| Formula | Space group | Method | Remark | Result |
|---|---|---|---|---|
| TiCaF₆ | Fm3̄m | PET-MAD-S 1.6 (machine-learned potential) | - | unit cell volume (Z = 4) 559.5 Å³; volume per atom 17.48 Å³ |
| ZnIn2Te3Se | Cm | PET-OMat-S (machine-learned potential) | - | unit cell volume 472.4 Å³; number of formula units Z 2 |
| Ga₂Zn₆O₉ | P3̄1m | r2SCAN meta-GGA | - | cell volume V (Z = 1) 170.5 Å³ |
| VWO₄ | Cmmm | PET-OMat-S (machine-learned potential) | doubtful: it relaxed to a cell whose proportions differ from the given one's by over 8% | conventional cell volume 137.6 Å³; number of atoms in the cell 12 |
| MgCdSSe | Pmm2 | DFT (PBEsol) | - | unit-cell volume 101.3 Å³; number of formula units Z 1 |
| cubic perovskite CsCaBr3 | Pm-3m | DFT (PBE) | - | unit cell volume (5 atoms) 192.1 Å³ |
| In₄Pt₂Y₅ | Pbam | r2SCAN meta-GGA | - | volume of the unit cell 536.8 Å³; number of formula units Z 2; volume per atom 24.40 Å³ |
| AcNa₉Si₄S₁₂ | C2 | r2SCAN meta-GGA | - | unit cell volume (Z = 2) 1160 Å³ |
| Co₅NbTa₂Ti₂ | P4/mmm | vdW-DF | - | unit cell volume 142.1 Å³; number of formula units Z 1 |
| Ga₂Se | P3̄m1 | r²SCAN+rVV10 | - | volume of the unit cell 141.2 Å³; number of atoms in the cell 6 |
| Zn₆K₂O₇ | Pnnm | r2SCAN meta-GGA | - | volume of the unit cell (Z = 2) 390.0 Å³; volume per atom 13.00 Å³ |
| ordered Cd₀.₂₅Mg₀.₇₅Se | I4̄2m | MACE-MPA-0 (machine-learned potential) | - | cell volume V (16 atoms) 444.9 Å³ |
| SnCuF₆ | P1̄ | AM05 | doubtful | cell volume (8 atoms) 101.7 Å³; volume per atom 12.72 Å³ |
| GaPt₂Ti | P6₃/mmc | SevenNet-l3i5 (machine-learned potential) | - | unit cell volume (Z = 2) 130.9 Å³ |
| FeSeO₄ | Pmn2₁ | HSE12 | not the ground state | cell volume V 147.1 Å³; number of atoms in the cell 12 |
| RhZnInO₄ | Imma | MACE-MPA-0 (machine-learned potential) | - | volume of the conventional unit cell (Z = 4) 345.9 Å³; volume per atom 12.36 Å³ |
| Sn₄Pt | Ccce | r2SCAN meta-GGA | - | cell volume V (Z = 4) 479.0 Å³; volume per atom 23.95 Å³ |
| CaMgSe2 | Cmcm | DFT (PBEsol) | - | unit-cell volume (Z = 4) 399.0 Å³ |
| Sn₂Pb₄Te₃Se₃ | C2/m | DFT (PBEsol) | - | volume of the conventional unit cell 721.7 Å³; number of formula units Z 2 |
| ordered GeS₀.₅Se₀.₅ | Pmn2₁ | DFT-LDA | - | cell volume V 163.8 Å³; number of atoms in the cell 8 |
| LaCo2AsN | Cmcm | DFT (PBEsol) | - | cell volume V (20 atoms) 279.1 Å³; volume per atom 13.95 Å³ |
| orthorhombic SiSe₂ | Ibam | rev-vdW-DF2 | - | conventional cell volume 337.8 Å³; number of atoms in the cell 12; volume per atom 28.15 Å³ |
| CoZrGe | P4/nmm | r²SCAN+rVV10 | - | unit cell volume 92.74 Å³; number of atoms in the cell 6 |
| Ca2Pt4Zn3Al | P-4m2 | r2SCAN meta-GGA | - | unit cell volume (Z = 1) 184.2 Å³ |
| WTa | Pmm2 | DFT-LDA | - | volume of the unit cell (8 atoms) 132.7 Å³ |
| GeSb₄Te₄ | P3̄m1 | r²SCAN+D4 | - | unit cell volume (Z = 1) 285.9 Å³ |
| 1T-NiTe₂ | P3̄m1 | rMS-RPBEl | - | unit cell volume (Z = 1) 66.42 Å³; volume per atom 22.14 Å³ |
| TiTa3Nb3Mo | Pmm2 | r²SCAN+rVV10 | - | cell volume V (8 atoms) 139.0 Å³; volume per atom 17.38 Å³ |
| AgPd₂Ti | Pmmn | MACE-MPA-0 (machine-learned potential) | - | unit cell volume 126.8 Å³; number of formula units Z 2 |
| Sn2PtS4Se2 | P3m1 | DFT-LDA | - | volume of the conventional unit cell 189.1 Å³; number of atoms in the cell 9 |
| VW₂MoSe₅Te₃ | Pm | rev-vdW-DF2 | - | unit-cell volume 268.7 Å³; number of formula units Z 1 |
| ScErO₂ | R3̄m | DFT (PBEsol) | - | conventional cell volume (hexagonal axes, Z = 3) 194.6 Å³; volume per atom 16.22 Å³ |